DFT results

antiperovskite Sc3InC (111), outermost layer a half-occupied layer of C, subsurface Sc3In by DFT-r2SCAN → change in distance of the outermost C atoms from the slab midplane on relaxation -0.33 Å
SrNi2(PO4)2 (R-3) by r2SCAN+U → electron DOS mass m_de 35 m_e, N_C (300 K) 5.1e+21 cm⁻³, energy of the next same-spin conduction band above the lowest conduction band 0.00 eV, valence-band hole effective mass 6.4 m_e, m_dh* 14 m_e, effective density of states for holes at room temperature 1.3e+21 cm⁻³